Computed values

1. BaSrPt [#156]: r2SCAN conventional cell volume (3 atoms) 127.5 Å³
2. ZrBrCl4 [#5]: optB86b-vdW unit-cell volume 772.8 Å³, number of atoms in the cell 24
3. BaRhO3 [P63/mmc]: HSE06 cell volume V (Z = 2) 142.2 Å³, volume per atom 14.22 Å³
4. Pb5Se5O [C2/m]: PBEsol unit cell volume 588.2 Å³, number of atoms in the cell 22
5. VFeCoBe [#216]: r2SCAN volume of the conventional unit cell (Z = 4) 160.6 Å³
6. TaNbW2 [#225]: rSCAN cell volume 268.3 Å³, number of formula units Z 4
7. InAu2Bi [#38]: BEEF-vdW unit cell volume (Z = 2) 198.0 Å³
8. Ta2Si [Fm-3m]: PBE conventional cell volume (Z = 4) 221.0 Å³